We ran r²SCAN on the (V_Zn–N_O) defect complex in indium gallium zinc oxide (P2/m, #10) (an ordered alloy) (remark: N_O–v_Zn(+2) can rearrange into a lower defect; the host may rearrange around N_O–v_Zn(+2); the host may rearrange around N_O–v_Zn(+1); N_O–v_Zn can rearrange into a lower defect) and found that its (2+/+) double donor level above the valence band is 0.85 eV.
When the point defect Br_Te in InSiTe₃ (C2/m, #12) (site 8j at 0.24 0.17 0.74) is calculated with r2SCAN+rVV10 with HSE06 band edges (remark: further charges may be stable), the (+/0) donor level above the valence band is 1.07 eV and the (+/0) donor level below the conduction band is 0.03 eV.
When the point defect La_Ba in BaPdS₂O₈ (C2/m, #12) is calculated with r2SCAN with HSE06 band edges, the (+/0) donor level above the valence band is 2.08 eV and the (+/0) donor level below the conduction band is 1.24 eV.
When Te on Hg's site in HgCdTe2 (Pmn21) is calculated with DD-RSH-CAM, the (2+/+) double donor level above the valence band is 0.14 eV, the (2+/+) double donor level below the conduction band is 0.85 eV, the (+/0) donor level above the valence band is 0.27 eV and the (+/0) donor level below the conduction band is 0.73 eV.
When the point defect Fe_Cu in CdCu₂GeSeS₃ (Cm, #8) is calculated with r2SCAN with HSE06 band edges (remark: further charges may be stable), the (+/0) donor level above the valence band is 1.10 eV and the (+/0) donor level below the conduction band is 0.31 eV.
When the point defect V_Mo in MoWS₄ (Cmm2, #35) is calculated with r2SCAN+rVV10 with HSE06 band edges (remark: further charges may be stable), the (0/-) acceptor level above the valence band is 0.40 eV, the (0/-) acceptor level below the conduction band is 1.13 eV, the (-/2-) double acceptor level above the valence band is 0.89 eV, the (-/2-) double acceptor level below the conduction band is 0.64 eV, the (2-/3-) triple acceptor level above the valence band is 1.38 eV and the (2-/3-) triple acceptor level below the conduction band is 0.16 eV.
When the point defect V_Te in MgSr₂TeO₆ (C2/m, #12) is calculated with HSE06, the (3+/2+) triple donor level above the valence band is 0.76 eV, the (3+/2+) triple donor level below the conduction band is 3.82 eV, the (2-/6-) transition level above the valence band is 3.24 eV and the (2-/6-) transition level below the conduction band is 1.34 eV.
We ran r2SCAN with HSE06 band edges on the point defect F_Se in Al₃CuAs₂Se₂ (P4̄m2, #115) and found that its (+/-) transition level above the valence band is 1.36 eV and its (+/-) transition level below the conduction band is 0.67 eV.
When interstitial Al in CuPt-ordered GaAlAs2 (R3m) is calculated with HSE06 (remark: further charges may be stable), the (+/0) donor level above the valence band is 1.70 eV and the (+/0) donor level below the conduction band is 0.01 eV.
When the point defect V_Sb in α-antimony tritelluride is calculated with HSE06, the (0/-) acceptor level above the valence band is 0.00 eV, the (0/-) acceptor level below the conduction band is 0.45 eV, the (-/2-) double acceptor level above the valence band is 0.00 eV, the (-/2-) double acceptor level below the conduction band is 0.45 eV, the (2-/3-) triple acceptor level above the valence band is 0.00 eV and the (2-/3-) triple acceptor level below the conduction band is 0.45 eV.
We ran HSE06 on Se on Sb's site in RbSb2 (C2/m) (site 4i at 0.43 0 0.18) and found that its (+/0) donor level above the valence band is 0.36 eV, its (+/0) donor level below the conduction band is 0.52 eV, its (0/-) acceptor level above the valence band is 0.41 eV and its (0/-) acceptor level below the conduction band is 0.47 eV.
When S vacancy in Bi4SeS5 (C2/m) (site 4i at 0.33 0 0.65) is calculated with DD-RSH-CAM (remark: further charges may be stable), the (2+/+) double donor level above the valence band is 0.90 eV, the (2+/+) double donor level below the conduction band is 0.00 eV, the (+/0) donor level above the valence band is 0.90 eV and the (+/0) donor level below the conduction band is 0.00 eV.
When the point defect Al_Zn in Sc₂ZnO₄ spinel is calculated with HSE06, the (+/0) donor level above the valence band is 4.85 eV and the (+/0) donor level below the conduction band is 0.03 eV.
We ran HSE06 on the point defect Li_Cd in Cd₄Te₂SeS (I4̄2m, #121) and found that its (0/-) acceptor level above the valence band is 0.07 eV and its (0/-) acceptor level below the conduction band is 1.31 eV.
We ran HSE06 on the point defect S_F in gallium(III) fluoride (R3̄c, #167) (remark: further charges may be stable) and found that its (3+/+) transition level above the valence band is 2.76 eV, its (3+/+) transition level below the conduction band is 4.99 eV, its (+/0) donor level above the valence band is 3.99 eV, its (+/0) donor level below the conduction band is 3.75 eV, its (0/-) acceptor level above the valence band is 5.59 eV and its (0/-) acceptor level below the conduction band is 2.16 eV.
When the point defect Te_Bi in Bi₂PdRuHf₂ (I4̄2d, #122) is calculated with HSE06 (remark: further charges may be stable), the (+/0) donor level above the valence band is 0.55 eV and the (+/0) donor level below the conduction band is 0.00 eV.
When Li on Mg's site in MgHg3Te4 (P-43m) is calculated with DD-RSH-CAM (remark: further charges may be stable), the (+/-) transition level above the valence band is 0.04 eV and the (+/-) transition level below the conduction band is 0.98 eV.
We ran HSE06 on the point defect La_Ca in CuYCaTeSe₂ (Cmcm, #63) and found that its (+/0) donor level above the valence band is 1.42 eV and its (+/0) donor level below the conduction band is 0.04 eV.
When the point defect La_Sr in SrTe₂F₁₀ (C2/c, #15) is calculated with HSE06, the (+/-) transition level above the valence band is 4.63 eV and the (+/-) transition level below the conduction band is 1.93 eV.
We ran r2SCAN with HSE06 band edges on interstitial H in Pr2MoB2O9 (P-1) (remark: further charges may be stable; 4f levels left out) and found that its (+/-) transition level above the valence band is 3.90 eV and its (+/-) transition level below the conduction band is 0.83 eV.
When Br vacancy in Pb2(BO3)Br (P321) is calculated with DD-RSH-CAM, the (+/0) donor level above the valence band is 4.21 eV, the (+/0) donor level below the conduction band is 1.05 eV, the (0/-) acceptor level above the valence band is 4.56 eV and the (0/-) acceptor level below the conduction band is 0.69 eV.
We ran HSE06 on Al on Zr's site next to Y on Zr's site in HfZrO4 (Pc) (an ordered alloy) (remark: the host may rearrange around Al_Zr–Y_Zr(+1)) and found that its (+/0) donor level above the valence band is 0.51 eV and its (+/0) donor level below the conduction band is 5.07 eV.
When Y on Zr's site next to a vacancy of O in monoclinic ZrO2 (P21/c) is calculated with PBE0 (remark: at or just beyond a band edge in HSE06), the (-/2-) double acceptor level above the valence band is 5.65 eV and the (-/2-) double acceptor level below the conduction band is 0.32 eV.
We ran HSE06 on the point defect V_Ba in Hf₃Ba₄O₁₀ (I4/mmm, #139) (site 4e at 0 0 0.3) and found that its (0/-) acceptor level above the valence band is 0.52 eV, its (0/-) acceptor level below the conduction band is 4.67 eV, its (-/2-) double acceptor level above the valence band is 0.59 eV and its (-/2-) double acceptor level below the conduction band is 4.60 eV.
When the point defect V_Sc in scandium sesquitelluride (Fddd, #70) (site 16g at 0.12 0.12 0.37) is calculated with r2SCAN+rVV10 with HSE06 band edges, the (0/-) acceptor level above the valence band is 0.01 eV, the (0/-) acceptor level below the conduction band is 0.59 eV, the (-/2-) double acceptor level above the valence band is 0.03 eV, the (-/2-) double acceptor level below the conduction band is 0.57 eV, the (2-/3-) triple acceptor level above the valence band is 0.07 eV and the (2-/3-) triple acceptor level below the conduction band is 0.53 eV.
We ran r²SCAN on the point defect Zn_La in amorphous La₄₀O₆₀ (mean over sites) (remark: the same calculation in HSE06 failed its lab check; a learned potential made the glass) and found that its (0/-) acceptor level above the valence band is 0.16 eV.
When the point defect Alᵢ in aluminium nitride is calculated with HSE06, the (3+/+) transition level above the valence band is 3.67 eV and the (3+/+) transition level below the conduction band is 1.93 eV.
We ran PBE0 on P on Si's site next to interstitial O in beta-Si3N4 (P63/m) (remark: the host may rearrange around P_Si–O_i(-3)) and found that its (-/3-) transition level above the valence band is 5.28 eV.
When the point defect Li_Be in BeCd₃S₄ (I4̄2m, #121) is calculated with r2SCAN with HSE06 band edges, the (+/-) transition level above the valence band is 0.33 eV and the (+/-) transition level below the conduction band is 2.38 eV.
When Li on Zn's site in MgZn2Te3 (Cc) (site 4a at 0.0 0.25 0.5) is calculated with HSE06, the (0/-) acceptor level above the valence band is 0.08 eV and the (0/-) acceptor level below the conduction band is 2.51 eV.
We ran DD-RSH-CAM on the point defect Al_Zn in SrZn₂As₂O₈ (P2₁/c, #14) (site 4e at 0.08 0.69 0.05) and found that its (+/-) transition level above the valence band is 6.56 eV and its (+/-) transition level below the conduction band is 1.14 eV.
We ran DD-RSH-CAM on the point defect S_O in corundum-type gallia (remark: further charges may be stable) and found that its (2+/0) transition level above the valence band is 2.75 eV and its (2+/0) transition level below the conduction band is 3.13 eV.